First-principles data

Formula & Space group & Functional & Volume of the conventional unit cell (Z = 4) [Å³] \\
\hline
Li2Pd3B & P4332 & LAK & 328.1 \\